gallium(III) nitride, Ca–C defect pair (Ca_Ga–C_N)
functional: hybrid DFT (HSE06)
remark: shallow levels aren't counted
most negative stable charge state: -2 e